DFT results

formula	symmetry	method	remark	magnetic moment [μB/formula unit]
tetragonal Fe₂CoAuN	No. 123	r²SCAN	-	7.18
scheelite-type YVO₄	No. 88	PBEsol	-	0.00
cubic Na₃CrO₃	No. 198	r²SCAN	another spin order may be lower	3.00
orthorhombic CuMnO₄	No. 63	r²SCAN	-	0.00
tetragonal Li₂PdPtBe₄	No. 123	r²SCAN	-	0.00
tetragonal ScCu₂O₄	No. 88	vdW-DF2	-	0.00
orthorhombic CrTiZrN₃	No. 44	PBE	another spin order may be lower	2.20
cubic LiMgAlP₂	No. 216	r2SCANh	-	0.00
triclinic SiSe₃	No. 2	r2SCAN+rVV10	-	0.00
hexagonal Mn₃Ru₃GeAs₂	No. 189	r²SCAN	-	13.21
Mn2F5	C2/c	r2SCAN+U	-	0.00
cubic TaV₂In	No. 221	r²SCAN	-	0.00
K3MnFeS4	P1	HSE06	-	0.00
orthorhombic RbCr₂Cl₅	No. 65	r2SCAN+U+rVV10	-	0.00
hexagonal Ti₃Mn₃AlSi₂	No. 189	r²SCAN	-	6.76
hexagonal HfTiPt₆	No. 194	r²SCAN	-	0.00